{"compound": "CaMoO3", "space_group": "Pnma", "system": "O 1s core level, reference: IrO2, in space group 136", "method": "DFT (r2SCAN)", "initial-state component of the XPS chemical shift [eV]": -0.62}
{"compound": "triclinic cupric tungstate", "system": "inner-shell 2p electrons of Cu atoms, reference: copper, in space group 225", "method": "DFT (r2SCAN)", "remark": "Divalent Cu's line probably comes out about 2 eV too low, so even the shift's sign may be wrong", "initial-state component of the XPS chemical shift [eV]": -0.71}